DFT results

| formula | space group | method | result |
|---|---|---|---|
| Mn5Ni | No. 38 | SevenNet-0 (machine-learned potential) | cell volume V (Z = 2) 131.6 Å³ |
| LiZn6Mo16TcO56 | P1 | r²SCAN | unit cell volume (Z = 1) 1448 Å³ |
| Ba3RhC3N3 | No. 176 | r²SCAN | unit cell volume (Z = 2) 432.2 Å³; volume per atom 21.61 Å³ |
| NiHgGa | No. 131 | PET-OMat-S (machine-learned potential) | unit cell volume 107.9 Å³; number of atoms in the cell 6 |
| Zn7CdS4Se3Te | No. 6 | PET-OMAD-S (machine-learned potential) | unit cell volume (16 atoms) 353.6 Å³ |
| Ba2Ag6In | No. 164 | OFR2 | volume of the conventional unit cell (9 atoms) 216.4 Å³ |
| zinc-blende AlP | F-43m | r²SCAN | cell volume (Z = 4) 164.5 Å³; volume per atom 20.56 Å³ |
| YNiAl3 | No. 62 | GGA-PBEsol | volume of the unit cell (20 atoms) 342.0 Å³; volume per atom 17.10 Å³ |